Computed values

formula  functional  remark  n(633 nm)
amorphous Sn$_{0.45}$Ga$_{0.38}$In$_{0.17}$O$_{1.72}$  r2SCAN with HSE06's shift  a learned potential made the glass  2.024
amorphous In$_{0.44}$Sn$_{0.36}$Zn$_{0.2}$O$_{1.58}$  r2SCAN with HSE06's shift  a learned potential made the glass  2.122
amorphous In28Zn28Ga26Al18 oxide  r2SCAN with HSE06's shift  a learned potential made the glass  1.958
amorphous In$_{0.69}$Zn$_{0.18}$Hf$_{0.13}$O$_{1.475}$  r2SCAN with HSE06's shift  a learned potential made the glass  2.109
amorphous In$_{0.45}$Al$_{0.28}$Ga$_{0.27}$O$_{1.5}$  r2SCAN with HSE06's shift  a learned potential made the glass  1.917
amorphous Si-N-H (22 at.% N and 14 at.% H, balance Si, 2.447 g/cm3)  r2SCAN with HSE06's shift  a learned potential made the glass; this method failed a lab check: refractive index  3.481
amorphous Sn49Zn35In16 oxide  r2SCAN with HSE06's shift  a learned potential made the glass  2.087
amorphous In$_{0.47}$Zn$_{0.3}$Al$_{0.12}$Sn$_{0.11}$O$_{1.405}$  r2SCAN with HSE06's shift  a learned potential made the glass  2.049
amorphous Si-H-C (21 at.% H and 19 at.% C, balance Si, 2.053 g/cm3)  r2SCAN with HSE06's shift  a learned potential made the glass; this method failed a lab check: refractive index  3.266
amorphous Si-C-H (40 at.% C and 18 at.% H, balance Si, 2.102 g/cm3)  r2SCAN with HSE06's shift  a learned potential made the glass; this method failed a lab check: refractive index  2.463